Simulation summary

LaSiP$_{3}$ (P2$_{1}$/c, monoclinic) / r2SCAN / frequency of the strongest IR mode 499 cm-1 / intensity of the strongest IR band 413 km/mol / total IR intensity 2300 km/mol / largest ω$_{LO}$ among the polar modes 517 cm-1
SrRuP (P4/nmm, tetragonal), neutral vacancy on the P sublattice, 24-atom simulation cell, with respect to the elemental phases / PBEsol / energy of formation 4.89 eV
Rb$_{4}$InU$_{3}$O$_{12}$ (I4/mmm, tetragonal) / r2SCAN+U / formation energy relative to the convex hull 25 meV per atom / ρ 7.16 g/cm3
P42/mnm SnO2(110) on I41/amd ScVO4(100) / r2SCAN+rVV10 / ideal work of separation (W$_{sep}$) 1.45 J/m² / minimum interfacial distance 2.04 Å / interface dipole (ID) 0.664 eV
CoPdIn$_{2}$ (P4/mmm, tetragonal) / r2SCAN / plasma frequency ω$_{p}$ 6.17 eV / square root of the mean-square Fermi velocity 8.08 ×10⁵ m/s / product of resistivity and mean free path 11.8 ×10⁻¹⁶ Ω m² / minimum unscreened plasma frequency 5.36 eV / ω$_{p}$,max 6.53 eV / product of bulk resistivity and mean free path (ρ$_{0λ}$) along the optimal axis 9.93 ×10⁻¹⁶ Ω m²
sulvanite-type copper tantalum sulfide (P$\bar{4}$3m, cubic), substitutional Cl on the S site / r2SCAN with HSE06 band edges / unpaired-electron count n$_{unp}$ at a net charge of +1 0.00 / unpaired-electron count n$_{unp}$ at a net charge of 0 1 / unpaired-electron count n$_{unp}$ at a net charge of -1 0.00
WO$_{2}$F (C2/c, monoclinic) / r2SCAN+U / electron occupation of the 5d subshell per tungsten atom 3.2 / barycentre of the filled part of the W 5d band referenced to the valence band edge E$_{v}$ -4.99 eV / electron occupation of the 2p subshell per oxygen atom 4.9 / barycentre of the filled part of the O 2p band referenced to the valence band edge E$_{v}$ -4.17 eV / electron occupation of the 2p subshell per fluorine atom 5.6 / barycentre of the filled part of the F 2p band referenced to the valence band edge E$_{v}$ -6.70 eV
Mo$_{2}$GaC(10$\bar{1}$0)/BaS(100) stack / r2SCAN+rVV10 / minimum interfacial distance 2.61 Å / interface dipole (ID) 1.57 eV
Hf$_{2}$Pd$_{2}$InSb(100) (I$\bar{4}$2d, tetragonal), top layer half a plane of Pd, then Hf$_{2}$InSb, from the bulk band edges / r2SCAN / surface IP 4.25 eV
Na$_{2}$(O$_{2}$)Cl (C2/m, monoclinic) / HSE06 / magnitude of the largest O magnetic moment within atomic spheres 0.31 μ_B
marcasite-type iron diphosphide, vacancy on the Fe sublattice / r2SCAN with HSE06 band edges (remark: further charges may be stable) / zero-phonon transition energy for electron capture by the q = +1 defect 0.90 eV / relaxation energy E$_{rel}$ (electron capture, initial charge +1) 0.17 eV / mean phonon energy E$_{ph}$ for capture of an electron by the +1 charge state 46 meV / Huang–Rhys factor S (lower bound, electron capture, q = +1) 3.8 / classical NMP barrier (e⁻ capture, initial charge state +1) 0.76 eV / PL peak position for radiative electron capture by the +1 charge state 0.73 eV
GdCu$_{2}$O$_{4}$ (I4$_{1}$/a, tetragonal) / r2SCAN / mean Bader charge on gadolinium atoms 2.19 e / mean Bader charge on copper atoms 1.19 e / mean Bader charge on oxygen atoms -1.14 e
lithium iodide (LiI) (P6$_{3}$/mmc, hexagonal) / r2SCAN+rVV10 / E$_{form}$ -1.36 eV per atom [measured: LiI (cubic, Fm-3m): formation enthalpy -270.3 kJ/mol (298 K)]
C$_{22}$H$_{18}$CuLu$_{2}$N$_{2}$O$_{18}$ (P$\bar{1}$, triclinic) / r2SCAN + spin-orbit coupling / orbital moment per Cu atom for M ∥ [1 0.71 0.28] 0.022 μ_B / orbital moment per Cu atom for M ∥ [−0.70 1 −0.13] 0.023 μ_B
Li$_{3}$CeY$_{2}$S$_{6}$ (C2/m, monoclinic) / r2SCAN / formation energy relative to the convex hull 17 meV per atom / energy of cohesion 4.98 eV per atom / ρ 3.47 g/cm3
hafnon (hafnium silicate), pair made of a Si-on-Hf antisite defect and substitutional Ti on the Hf site / r2SCAN (remark: the host may rearrange around Si_Hf–Ti_Hf(+2); the host may rearrange around Si_Hf(+2)) / E$_{b}$ for (Si$_\text{Hf}$-Ti$_\text{Hf}$)[+2] from Si$_\text{Hf}$[+2] + Ti$_\text{Hf}$[0] (energy released on pairing) 0.36 eV
Sc$_{4}$Mg$_{3}$Zr (P4/mmm, tetragonal) / r2SCAN (remark: metallic, and in good metals electrons carry most of the heat) / Wiedemann–Franz estimate of κ$_{e}$ at T = 300 K 14 W/(m K) / bulk/shear modulus ratio 1.78 / longitudinal sound velocity 5.65 km s⁻¹ / speed of sound (transverse waves) 3.20 km s⁻¹ / Debye velocity 3.56 km s⁻¹ / Debye temp. 370 K / κ$_{L}$,min 0.82 W/(m K)
Ca$_{3}$Cr$_{2}$Si$_{3}$O$_{12}$ garnet / LAK / C33 314 GPa / C44 87.7 GPa / C66 87.7 GPa [measured: C44 84 GPa (uvarovite, garnet, single crystal, 298 K)]
HfZrO4 (Pc), La on Hf's site next to W on Hf's site, an ordered alloy / PBE0 (remark: some electrons of La_Hf–W_Hf(-5) may be the host's own; La_Hf–W_Hf(-5) may not be converged; some electrons of W_Hf(-4) may be the host's own) / E$_{b}$ for (La$_\text{Hf}$-W$_\text{Hf}$)[-5] from La$_\text{Hf}$[-1] + W$_\text{Hf}$[-4] (energy released on pairing) 0.05 eV
AgMg$_{2}$InS$_{4}$(110) (I$\bar{4}$2m, tetragonal), top layer AgInS$_{2}$, then Mg$_{2}$S$_{2}$, from the bulk band edges / r2SCAN / surface IP 6.43 eV
RbFeCl3 (C2/c) / r2SCAN+U / principal EFG component V$_{zz}$ at the Rb site 1.42 ×10²¹ V/m² / EFG asymmetry (Rb) 0.39 / size of the Rb NMR quadrupolar coupling C$_{Q}$ 4.58 MHz / highest zero-field quadrupole resonance frequency of the Rb nuclei 2.35 MHz / principal EFG component V$_{zz}$ at the Fe site 18.8 ×10²¹ V/m² / EFG asymmetry (Fe) 0.27
Ac$_{2}$CoSnO$_{6}$ (C2/m, monoclinic) / r2SCAN+U / formation energy relative to the convex hull 0.0 meV per atom / ρ 8.86 g/cm3 / heat of formation with spin-orbit effects included -2.775 eV per atom
La4Cu3O4S4 (I-42m) / r2SCAN / E$_{form}$ -2.39 eV per atom
Nb$_{2}$Fe$_{3}$Zn (R$\bar{3}$m, rhombohedral) / r2SCAN / Bader volume averaged over Nb sites 15.4 Å³ / Bader volume averaged over Fe sites 13.1 Å³ / Bader volume averaged over Zn sites 12.8 Å³